Computed values

We ran r2SCAN+D4 on PH2Cl (space group P212121) and found that its unit cell volume (16 atoms) is 272.6 Å³.
We ran r2SCAN meta-GGA on U2Os3Al (space group R-3m) and found that its unit cell volume (hexagonal axes) is 311.0 Å³ and its number of atoms in the cell is 18.
When PtNiSi2 (space group Pmn2_1) is calculated with DFT (PBE), the unit cell volume is 111.1 Å³, the number of atoms in the cell is 8 and the volume per atom is 13.88 Å³.
We ran DFT (PBEsol) on LiCrMn3O8 (space group P-1) and found that its unit cell volume is 137.6 Å³ and its number of atoms in the cell is 13.
We ran r2SCAN meta-GGA on CdS (space group P6_3mc) and found that its unit cell volume is 407.4 Å³ and its number of atoms in the cell is 16.
When Y3Mg50Zr (space group P3m1) is calculated with r2SCAN meta-GGA, the unit cell volume is 1263 Å³ and the number of atoms in the cell is 54.
We ran EAM (force field) on Ni6CoAl (space group P4/mmm) and found that its unit cell volume (Z = 1) is 91.87 Å³.
When VAu2 (space group Immm) is calculated with BEEF-vdW (remark: not the ground state; doubtful: it relaxed to a cell whose proportions differ from the given one's by over 8%), the unit cell volume (Z = 2) is 104.2 Å³.
When Ga2Al3PSb4 (space group R3m) is calculated with DFT (PBEsol), the unit cell volume (hexagonal axes) is 811.2 Å³, the number of atoms in the cell is 30 and the volume per atom is 27.04 Å³.
We ran MACE-MPA-0 (machine-learned potential) on hexagonal WC (space group P-6m2) and found that its unit cell volume (Z = 1) is 20.47 Å³.
We ran PBE+D3 on LiAuO (space group I4/mmm) and found that its unit cell volume is 319.9 Å³, its number of formula units Z is 8 and its volume per atom is 13.33 Å³.
We ran TM on 4H-Au and found that its unit cell volume is 68.45 Å³ and its number of atoms in the cell is 4.
When Sn2Cd2SeTe3 (space group I4/mmm) is calculated with r2SCAN meta-GGA, the unit cell volume is 461.1 Å³ and the number of formula units Z is 2.
We ran HISS on Li2AuIn (space group F-43m) and found that its unit cell volume (16 atoms) is 272.7 Å³.
We ran GAM on V2Pd (space group P4/nmm) and found that its unit cell volume (Z = 2) is 85.67 Å³ and its volume per atom is 14.28 Å³.
When AgIn2Au (space group I4mm) is calculated with DFT (PBEsol), the unit cell volume (8 atoms) is 169.0 Å³ and the volume per atom is 21.13 Å³.
We ran DFT (PBEsol) on Ta2VGeSi5 (space group C2) and found that its unit cell volume is 252.0 Å³ and its number of formula units Z is 2.
When HgBe3S3Se (space group P3m1) is calculated with DFT (PBE), the unit cell volume is 141.9 Å³ and the number of formula units Z is 1.
We ran DFT (PBEsol) on InGaNAs (space group Pmm2) and found that its unit cell volume is 74.37 Å³ and its number of atoms in the cell is 4.
When Pr3Nd2Ge3 (space group P63/mcm) is calculated with r2SCAN meta-GGA, the unit cell volume is 462.6 Å³ and the number of formula units Z is 2.
We ran DFT (PBEsol) on Ni3PdAu3In2 (space group Cm) and found that its unit cell volume (Z = 2) is 271.6 Å³.
We ran r2SCAN meta-GGA on Sr2Cd3O5 (space group R3m) and found that its unit cell volume (hexagonal axes, Z = 3) is 506.1 Å³ and its volume per atom is 16.87 Å³.
When Zn3P2 (space group R-3c) is calculated with TM, the unit cell volume (hexagonal axes) is 486.7 Å³ and the number of atoms in the cell is 30.
When Na2Ca2SbAs (space group Pmm2) is calculated with MACE-MPA-0 (machine-learned potential) (remark: doubtful: it relaxed to a cell whose proportions differ from the given one's by over 8%), the unit cell volume is 163.9 Å³ and the number of formula units Z is 1.